{"formula": "Zr2FeGe2", "sg": "C2/m, monoclinic", "xc": "r²SCAN", "ω_p [eV]": 2.00, "Fermi-surface rms average of v_F [×10⁵ m/s]": 2.56, "ρ·λ [×10⁻¹⁶ Ω m²]": 34.2, "ħω_p,min [eV]": 1.83, "largest intraband plasma frequency [eV]": 2.12, "resistivity × MFP along the best axis [×10⁻¹⁶ Ω m²]": 30.7}
{"formula": "chalcopyrite ZnSnP2", "sg": "I-42d", "case": "self-trapped hole", "xc": "r²SCAN", "remark": "no self-trapped carrier was found", "energy gain of the trapped state over the delocalized state [eV]": 0.00}
{"formula": "RaFe2S4", "sg": "I4/m, tetragonal", "xc": "r2SCAN shifted to the HSE06 gap", "refractive index extrapolated to infinite wavelength": 2.56, "high-frequency relative permittivity": 6.56, "n at 589 nm": 2.88, "birefringence Δn at long wavelengths": 0.293, "refractive-index anisotropy at 589 nm": 0.404, "threshold energy for direct absorption of 1 per micrometer [eV]": 2.70}
{"formula": "AsF5", "sg": "I4/m, tetragonal", "xc": "r2SCAN+rVV10", "incompressibility [GPa]": 28}
{"formula": "cubic ZnAl2O4(111) on an orthorhombic PbO(100) substrate", "xc": "r2SCAN+rVV10", "shortest interatomic distance across the interface [Å]": 1.74}
{"formula": "F-43m InP(110) on P2/c ScTaO4(110)", "xc": "r2SCAN+rVV10 with HSE06 band edges", "ΔE_v (InP relative to ScTaO4) [eV]": 2.91, "ΔE_c (InP relative to ScTaO4) [eV]": -1.50}
{"formula": "Ti4CoPd", "sg": "P4/mmm, tetragonal", "xc": "r²SCAN", "heat of formation [eV per atom]": -0.37}
{"formula": "Al4Sb3N", "sg": "Cm, monoclinic", "xc": "GGA-PBEsol", "cell volume per atom [Å3/atom]": 22.8}
{"formula": "Sc2TiNbN4", "sg": "P2/m, monoclinic", "xc": "r²SCAN", "remark": "metallic, and in good metals electrons carry most of the heat", "B/G": 1.47, "P-wave velocity V_P [km/s]": 9.44, "shear wave velocity [km/s]": 5.64, "average sound velocity [km/s]": 6.24, "θ_D [K]": 846, "amorphous limit of the lattice thermal conductivity [W/(m K)]": 2.4}
{"formula": "LaMnO3", "sg": "Pnma", "xc": "r²SCAN", "largest atomic magnetic moment [μ_B]": 3.39, "magnetization [T]": 0.78, "absolute spin polarisation at the Fermi level [%]": 100, "energy of the lowest non-ferromagnetic order relative to the ferromagnetic state [meV per magnetic atom]": 30, "experimental value": "ordered moment 3.7 μB (orthorhombic, for Mn, 4.2 K)"}
{"formula": "amorphous Al25.1Si10.1Zr2.3O62.5", "xc": "r2SCAN+rVV10", "remark": "a learned potential made the glass", "average Al Born effective charge Z* [e]": 2.80, "average O Born effective charge Z* [e]": -1.81, "average Si Born effective charge Z* [e]": 3.21, "average Zr Born effective charge Z* [e]": 4.38}
{"formula": "Hf3CuGa3", "sg": "C2/m, monoclinic", "case": "Ta_Hf (9-fold site), with 8.33% tantalum", "xc": "LDA", "DOS near E_F (about ±0.4 eV) [states/eV per atom]": 0.568}
{"formula": "Hf3IrCu2Al3 (0001)", "sg": "P-62m, hexagonal", "case": "terminated by Cu2Al3 over Hf3Ir and, on the other side, terminated by Hf3Ir over Cu2Al3", "xc": "r²SCAN", "average surface formation energy [J/m²]": 2.28, "azimuthally averaged mean surface stress (tensile > 0) [N/m]": 2.2}
{"formula": "Ca3AlAs3", "sg": "Pnma", "xc": "r2SCAN+rVV10", "total magnetic moment per atom [Bohr magnetons per atom]": 0.00}
{"formula": "Cu2ZnSiTeSe3", "sg": "Cm, monoclinic", "case": "hole carriers", "xc": "HSE06 + SOC", "maximum power factor per unit relaxation time (PF/τ) at 300 K [×10¹⁰ W/(m K² s)]": 15, "maximum power factor per unit relaxation time (PF/τ) at 600 K [×10¹⁰ W/(m K² s)]": 40, "maximum power factor per unit relaxation time (PF/τ) at 900 K [×10¹⁰ W/(m K² s)]": 65}
{"formula": "B2 HfRu", "xc": "r2SCAN + SOC", "remark": "The undoped crystal's own electrons and holes change the coefficient by 10 μV/K or more up to 10²¹ per cm³ at 300 K, up to 10²¹ at 600 K and up to 10²¹ at 900 K, and the second set's often at heavier doping and lower temperature too. Those values hang on the overlap, and on giving electrons and holes the same relaxation time", "n_i at 300 K [per cm³]": 2e+21, "n_i at 600 K [per cm³]": 2e+21, "n_i at 900 K [per cm³]": 2.1e+21}
{"formula": "Y2MgNi2", "sg": "P4/mbm, tetragonal", "xc": "r²SCAN", "mass density [g/cm³]": 5.25, "energy above the convex hull of competing phases [meV atom⁻¹]": 5, "cohesive energy [eV per atom]": 4.17, "N(E_F) [per eV per atom]": 0.72}
{"formula": "CaPt(PO4)2", "sg": "P-3, trigonal", "xc": "r2SCAN + SOC", "spin splitting of the valence band [meV]": 0.00, "k-linear spin-splitting coefficient of the valence band [eV Å]": 0.00, "spin splitting of the conduction band [meV]": 0.00, "spin-splitting parameter α of the conduction band [eV Å]": 0.00}
{"formula": "Cs3KSe4", "sg": "Immm", "xc": "r2SCAN+rVV10", "modulus of rigidity [GPa]": 7, "modulus of elasticity in tension [GPa]": 18}
{"formula": "Fm-3m CaO(100) on Fm-3m BaSe(100)", "xc": "r2SCAN+rVV10", "work of separation [J/m²]": 0.476, "shortest interatomic distance across the interface [Å]": 2.87, "interface dipole [eV]": -0.967}
{"formula": "K2LuInO4", "sg": "P2/m, monoclinic", "xc": "r²SCAN", "mean bond length between the Lu site and its 6 nearest neighbours [Å]": 2.248}
{"formula": "Mg4Bi", "sg": "I4/m, tetragonal", "xc": "r²SCAN", "remark": "metallic, and in good metals electrons carry most of the heat", "B/G": 2.20, "P-wave velocity V_P [km/s]": 3.98, "shear wave velocity [km/s]": 2.11, "average sound velocity [km/s]": 2.36, "θ_D [K]": 244, "amorphous limit of the lattice thermal conductivity [W/(m K)]": 0.55}
{"formula": "Pd3InSn2", "sg": "Cmcm, orthorhombic", "xc": "r²SCAN", "Pd 4d projected DOS at the Fermi level (states/eV per Pd atom)": 0.23, "In 5s projected DOS at the Fermi level (states/eV per In atom)": 0.078, "In 5p projected DOS at the Fermi level (states/eV per In atom)": 0.42, "Sn 5s projected DOS at the Fermi level (states/eV per Sn atom)": 0.070, "Sn 5p projected DOS at the Fermi level (states/eV per Sn atom)": 0.57}
{"formula": "TaMoPtNi", "sg": "Pmmm, orthorhombic", "xc": "HSEsol", "DOS near E_F (about ±0.2 eV) [states/eV per atom]": 0.497, "⟨v_F⟩ [10⁵ m/s]": 5.030}